Calculated properties

With DFT (r2SCAN), we obtain for Pd<sub>5</sub>Sn (Pmmn) a cell volume V (12 atoms) of 187.3 Å³. With r²SCAN+D3(BJ), we obtain for Ag<sub>2</sub>Te<sub>3</sub> (Immm) a cell volume V of 281.8 Å³, a number of atoms in the cell of 10 and a volume per atom of 28.18 Å³. Calculations on CaO<sub>2</sub>Zn (Pmmn) with DFT-PBEsol yield a cell volume V (Z = 2) of 92.42 Å³ and a volume per atom of 11.55 Å³. Calculations on GaP (P4/mmm) with DFT-PBE yield a cell volume V (2 atoms) of 33.26 Å³. With DFT-PBEsol, we obtain for NbN (Fm-3m) a cell volume V (8 atoms) of 84.01 Å³. With DFT-PBE, we obtain for ZrSi2 (Cmcm) a cell volume V of 201.6 Å³ and a number of formula units Z of 4. With vdW-DF3-opt2, we obtain for PbS2 (P42/mnm) a cell volume V (6 atoms) of 160.9 Å³. Calculations on Cd<sub>2</sub>Pb<sub>2</sub>Se<sub>5</sub>Sn (R3m) with DFT-PBEsol yield a cell volume V (hexagonal axes, Z = 6) of 1530 Å³. Calculations on half-Heusler HfPtPb (F-43m) with vdW-DF3-opt2 yield a cell volume V of 265.7 Å³ and a number of formula units Z of 4. With r²SCAN+U, we obtain for CaCuO<sub>3</sub>Sr (C2/m) a cell volume V (Z = 4) of 322.6 Å³ and a volume per atom of 13.44 Å³. With DFT (LDA), we obtain for L12 ScAl3 (Pm-3m) a cell volume V (Z = 1) of 65.86 Å³. Calculations on GaInMo<sub>2</sub>O<sub>6</sub> (Pm) with BEEF-vdW yield a cell volume V (10 atoms) of 141.7 Å³.